ZrB$_{2}$ (0001) [P6/mmm]/AlN (11$\bar{2}$0) [P6$_{3}$mc] interface, fit 4 by r²SCAN+rVV10 => minimum distance across the interface d$_{min}$ 2.32 Å, interface dipole 1.13 eV